DFT results

formula, symmetry, method, cell volume [Å³], number of formula units Z, volume per atom [Å³]
Mo3Co2NiSi3, P3m1, r2SCAN+rVV10, 126.3, 1, 14.04